Calculated properties

LDA predicts that Hf2InN in P63/mmc has a conventional cell volume (Z = 2) of 127.8 Å³ and a volume per atom of 15.98 Å³.